Computed values

Task: estimate the PET-OMat-S (machine-learned potential) result for RhMoVTa (space group F$\bar{4}$3m).
Answer: unit cell volume (Z = 4) 245.7 Å³ and volume per atom 15.36 Å³

Q: What does mBEEF give for BeO (space group F-43m)?
A: The unit cell volume is 54.80 Å³, the number of atoms in the cell is 8 and the volume per atom is 6.850 Å³.

Task: estimate the PET-OMat-S (machine-learned potential) result for Al$_{4}$Ni$_{3}$Pt (space group R3).
Answer: unit cell volume (hexagonal axes, 24 atoms) 312.2 Å³

Q: What does PBEsol give for antiperovskite Mn3AgN (space group Pm-3m) (remark: not the ground state)?
A: The unit cell volume is 57.22 Å³, the number of formula units Z is 1 and the volume per atom is 11.44 Å³.

Task: estimate the PBEsol result for AlCu$_{2}$W (space group Fm$\bar{3}$m).
Answer: unit cell volume 212.5 Å³ and number of formula units Z 4

Task: estimate the SevenNet-0 (machine-learned potential) result for CuAg$_{3}$ (space group P4/nmm).
Answer: unit cell volume 132.3 Å³, number of atoms in the cell 8 and volume per atom 16.54 Å³

Task: estimate the PET-OMat-S (machine-learned potential) result for CuPtWTi (space group P4mm).
Answer: unit cell volume 59.72 Å³ and number of atoms in the cell 4

Q: What does r²SCAN give for CrTa$_{2}$ (space group I4/mmm)?
A: The unit cell volume is 94.89 Å³ and the number of atoms in the cell is 6.

Q: What does r2SCAN+rVV10 give for dibarium nitride (space group P$\bar{3}$m1)?
A: The unit cell volume is 103.7 Å³, the number of atoms in the cell is 3 and the volume per atom is 34.58 Å³.

Q: What does rev-vdW-DF2 give for BiSbTe3 (space group R3m)?
A: The unit cell volume (hexagonal axes) is 505.0 Å³ and the number of formula units Z is 3.

Task: estimate the SevenNet-0 (machine-learned potential) result for Sn$_{2}$Sr$_{3}$GeF$_{18}$ (space group Immm).
Answer: unit cell volume 989.7 Å³, number of atoms in the cell 48 and volume per atom 20.62 Å³

Q: What does r2SCAN+rVV10 give for Ga$_{3}$Co (space group P4$_{2}$/mnm)?
A: The unit cell volume (16 atoms) is 241.9 Å³.

Task: estimate the r²SCAN result for Th3NbInSn4 (space group Cmcm).
Answer: unit cell volume (Z = 4) 962.6 Å³

Q: What does SevenNet-0+D3(BJ) (machine-learned potential) give for InBiTe$_{3}$ (space group C2/m)?
A: The unit cell volume is 635.6 Å³, the number of formula units Z is 4 and the volume per atom is 31.78 Å³.

Q: What does MACE-MPA-0 (machine-learned potential) give for ordered Hf$_{0.5}$Zr$_{0.5}$Se$_{2}$ (space group P2$_{1}$/m)?
A: The unit cell volume is 283.7 Å³ and the number of atoms in the cell is 12.

Q: What does PET-OMat-S+D3(BJ) (machine-learned potential) give for VNbCu$_{2}$O$_{6}$ (space group R3)?
A: The unit cell volume (hexagonal axes, 30 atoms) is 320.9 Å³.